Task: estimate the r²SCAN result for ErMnCo4 in F-43m.
Answer: cell volume 328.7 Å³ and number of formula units Z 4

Q: What does r2SCAN+rVV10 give for MgCr2F12 in R-3, rhombohedral?
A: The cell volume (hexagonal axes) is 528.8 Å³ and the number of formula units Z is 3.

Task: estimate the LDA result for NaCaSeCl in R3m, rhombohedral.
Answer: cell volume (hexagonal axes, 12 atoms) 282.1 Å³ and volume per atom 23.51 Å³

Q: What does r2SCAN+rVV10 give for NaHgPS4 in I-4, tetragonal?
A: The cell volume (14 atoms) is 366.1 Å³.